First-principles data

At the HSE06, with r²SCAN's spin-orbit correction and a shift set by hand level, Bi2CdO5 [Pbca, #61] (light: 638, lifetime: 1, gap: HSE06, bands: semilocal, shift: -0.17) (remark: with an input set by hand) shows a calculated absorber band gap in the cell of 1.28 eV.